Calculations on CdMgSe2 (space group No. 160) with r2SCAN and r2SCAN+rVV10 yield an ordinary index of refraction n_o (E ⊥ c) of 2.288 and a n (E ∥ c) of 2.271.

Calculations on MoCa3N4 (space group No. 31) with r²SCAN yield a refractive index n_a (E ∥ a) of 2.245, a refractive index for polarisation parallel to the b-axis of 2.202 and a n (E ∥ c) of 2.238.